Within PBEsol, Nb2Mo2CN3 (P3m1) (-1.2% uniaxial strain along [0001]) is found to have a volume of 10.3 Å^3/atom.

Within HSE06 + SOC, p-type carriers in Mg4P6N12Te (I-43m) is found to have a Seebeck coefficient at room temperature and a carrier concentration of 1e+18 cm⁻³ of 681 μV K⁻¹, a Seebeck coefficient at room temperature and a carrier concentration of 1e+19 cm⁻³ of 484 μV K⁻¹, a Seebeck coefficient at room temperature and a carrier concentration of 1e+20 cm⁻³ of 290 μV K⁻¹ and a Seebeck coefficient at room temperature and a carrier concentration of 1e+21 cm⁻³ of 125 μV K⁻¹.

A defect pair of substitutional As and substitutional Te in Si was studied in HSE06, where its complex binding energy (positive = bound) for As_{Si}^• + Te_{Si}^• -> (As_{Si}-Te_{Si})^•• equals -0.22 eV and its complex binding energy (positive = bound) for As_{Si}^• + Te_{Si}^× -> (As_{Si}-Te_{Si})^• equals 0.72 eV.

The (100) surface of AsTeSe4 (C2/m) (ending in 2 Se over AsTe) was studied in r2SCAN+rVV10, where its cleavage energy per unit area equals 23.9 meV/Å^2 and its mean of the two principal surface stresses (tension positive) equals 0.2 N/m.

Within r2SCAN, Aurivillius-phase SrBi2Nb2O9 (Cmc21) is found to have a NLO coefficient d_powder of 7.24 pm/V, a largest second-harmonic generation d coefficient for all-parallel polarisations of 11.6 pm/V and a Miller's delta of 0.083 pm/V.

Ba2CaTaSe6 (C2/m) was studied in PBEsol, where its density of electronic states g(E) within roughly 0.2 eV on either side of the Fermi level equals 0.322 states/eV per atom.

Within r2SCAN with hybrid band edges, 4H-SiC with an amorphous Ti0.8Ga0.2O1.63N0.18 overlayer (remark: a learned potential made the glass; this method failed a lab check: barrier for electrons) is found to have a CBO (Ti0.8Ga0.2O1.63N0.18 relative to 4H-SiC) of -0.453 eV.

Within r2SCAN+U, a neutral Cr-site vacancy in Sr6YCr(BO3)6 (R-3) (Cr-rich) is found to have a formation enthalpy of 9.01 eV.

Within r2SCAN, Sc3MnFe8 (R3m) is found to have an average Bader charge of Sc of 1.45 e, an average Bader charge of Mn of 0.28 e and an average Bader charge of Fe of -0.58 e.

HfNi5 (P6/mmm) was studied in r2SCAN, where its saturation magnetization equals 0.25 T and its P(EF) equals -52 %.

Within r2SCAN, a neutral Ni-site vacancy in Ni2ZrSb (P63/mmc) (Ni-rich) is found to have a formation enthalpy of 0.58 eV.

Within r2SCAN with HSE06 band edges, an O-site vacancy in LaTmO3 (Pnma) (site 4c at 0.45 0.25 0.62, in the growth that favours it most) (remark: further charges may be stable) is found to have an E_f(q = +2, EF = E_VBM) of -6.62 eV, an E_f(q = +1, EF = E_VBM) of -3.38 eV, an E_f(q = 0, EF = E_VBM) of 0.92 eV, an E_f(q = -1, EF = E_VBM) of 6.46 eV and an E_f(q = -2, EF = E_VBM) of 12.03 eV.

Within r2SCAN, Li3GaGeO5 (Pna21) is found to have a bulk modulus K of 84 GPa.

RbUOBr4 (C2/m) was studied in r2SCAN+rVV10 shifted to the HSE06 gap, where its absorption threshold for vertical transitions at α = 1 μm⁻¹ equals 4.00 eV, its calculated onset energy in excess of the band gap Eg equals 0.82 eV, its absorption threshold for vertical transitions at α = 10 μm⁻¹ equals 4.08 eV, its direct contribution to the absorption coefficient at 589 nm equals 0.00 per μm and its ideal solar cell efficiency η (thickness L = 0.5 μm, direct absorption) equals 0.2 %.

Within r2SCAN+rVV10, C8H8N4S (P-1) is found to have an electric field gradient Vzz at S of 21.7 ×10²¹ V/m², a (Vxx − Vyy)/Vzz at the S site of 0.43, a size of the S NMR quadrupolar coupling CQ of 36.4 MHz and a highest-frequency S NQR line of 18.7 MHz.

La6FeGe2S14 (P3) was studied in r2SCAN, where its average Bader charge of La equals 1.95 e, its average Bader charge of Fe equals 1.10 e, its average Bader charge of Ge equals 1.44 e and its average Bader charge of S equals -1.12 e.

La5AlSn2 (I4/mcm) was studied in r2SCAN, where its electric field gradient Vzz at Sn equals 12.9 ×10²¹ V/m² and its (Vxx − Vyy)/Vzz at the Sn site equals 0.67.

Ir(111) on top of monoclinic tungsten trioxide-type WO3(−101) was studied in r2SCAN+rVV10 (remark: this method failed a lab check: a work of adhesion's change between two substrates), where its work of separation equals 0.640 J m-2, its min(W_sep, 2γ_metal) equals 0.642 J m-2 and its equilibrium wetting angle θeq equals 141 deg.

Within r2SCAN, CdGeAsP (Cc) (at 300 K) is found to have a frequency at which the normalised accumulated lattice thermal conductivity for 100 nm crystallites reaches 50% of 53 1/cm and a frequency at which the normalised accumulated lattice thermal conductivity for 100 nm crystallites reaches 90% of 129 1/cm.

The (1 0 0) surface of Hg2ZnS3 (Cmc21) (12.1 Å film) was studied in HISS (remark: doubtful: it includes the strain energy of another functional's geometry), where its surface formation energy equals 0.24 J m-2.

Pt3Ge2 (Pnma) was studied in r2SCAN, where its NN Pt–Ge separation equals 2.55 angstrom.

Within r2SCAN with HSE06 band edges, antisite Hf on the Cu sublattice in Cu2HfTe2Se (C2/m) (site 4i at 0.05 0 0.16) is found to have a ZPL energy for hole capture by the 0 charge state of 0.63 eV, a Franck-Condon shift dFC for capture of a hole by a center of charge 0 of 0.14 eV, a mean phonon energy of the q → q + 1 hole-capture transition with q = 0 of 15 meV, a lower bound on the HR factor for hole capture at charge 0 of 9.0, a classical barrier height Eb for nonradiative h⁺ capture at q = 0 of 0.44 eV and a luminescence band maximum for radiative capture of a hole by the defect with charge 0 of 0.49 eV.

Within r2SCAN, ScP5 (P21/m) is found to have an elastic modulus c11 of 137 GPa, an elastic modulus c12 of 32.0 GPa, an elastic modulus c13 of 26.3 GPa, an elastic modulus c22 of 187 GPa, an elastic modulus c23 of 32.2 GPa and an elastic modulus c33 of 159 GPa.

Within r2SCAN+rVV10, Rb2H4TeO6 (C2/c) is found to have an energy above hull (E_hull) of 0.0 meV atom⁻¹, a cohesive energy of 3.73 eV atom⁻¹, a ρ of 3.69 g cm⁻³ and a DFT+SOC formation energy of -1.374 eV atom⁻¹.

Within r2SCAN, Nb4C2SbAs (P-6m2) is found to have a shear modulus G of 104 GPa, an elastic modulus of 265 GPa, a Poisson's ratio of 0.27, a ρ of 8.12 g cm⁻³, a bulk modulus of elasticity of 195 GPa and a Ranganathan–Ostoja-Starzewski anisotropy index of 0.22.

The (332) surface of WMo8 (I4/mmm) was studied in r2SCAN, where its surface formation energy equals 3.18 J m-2.

Within r2SCAN+rVV10, a cubic ZnSe(100)/tetragonal Ba2OTe(001) junction is found to have a work of separation of 0.537 J m-2, a d_min (film–substrate) of 2.66 angstrom and an interfacial dipole of 1.79 eV.

Within r2SCAN+rVV10, Ga5P3Te3 (Pmm2) is found to have an interband imaginary permittivity ε″ at 0.5 eV of 0.37, an interband imaginary permittivity ε″ at 0.75 eV of 0.36, an interband imaginary permittivity ε″ at 1 eV of 0.65, an interband imaginary permittivity ε″ at 1.25 eV of 0.62, an interband imaginary permittivity ε″ at 1.5 eV of 0.63 and an interband imaginary permittivity ε″ at 2 eV of 2.5.

Mg3Pd2AuGa3 (P-62m) was studied in HSE06 (remark: doubtful: it includes the strain energy of another functional's geometry), where its formation energy equals -0.58 eV atom⁻¹.

Within r2SCAN, the (1 2 0) surface of HfZr2O6 (Pbca) is found to have an E_vac − E_VBM of 6.21 eV.

the 6H-SiC(000-1)/Ti2Pd interface was studied in r2SCAN, where its interface energy equals 1.23 J m-2.

La2BiTe (R-3m) was studied in r2SCAN+rVV10, where its resistivity × MFP, worst axis equals 25.1 ×10⁻¹⁶ Ω m².